According to HISS, Au₂Cu₂Sn (#107) has a volume of the conventional unit cell (10 atoms) of 165.6 Å³. At the AM05 level, Heusler Ru2HfSn (Fm-3m) shows a cell volume V (Z = 4) of 259.5 Å³. According to PBE+D3(BJ), BaPb₃ (#221) has a volume of the unit cell (Z = 1) of 133.9 Å³. According to r2SCAN, Ba₇O₄₈SnW₁₆ (#8) has a unit cell volume of 2176 Å³ and a number of atoms in the cell of 144. At the PET-OMat-S (machine-learned potential) level, Fe2CoGe (P4/mmm) shows a volume of the unit cell (4 atoms) of 47.40 Å³. At the PET-MAD-S 1.6 (machine-learned potential) level, Ag₂GeMgSeTe₃ (#8) shows a unit-cell volume of 485.0 Å³ and a number of atoms in the cell of 16. At the vdW-DF-cx level, MgAl2H8 (C2) shows a volume of the unit cell of 237.6 Å³, a number of formula units Z of 2 and a volume per atom of 10.80 Å³. According to MACE-MPA-0 (machine-learned potential), AlCoIrTa (#160) has a unit cell volume (hexagonal axes) of 170.6 Å³ and a number of formula units Z of 3.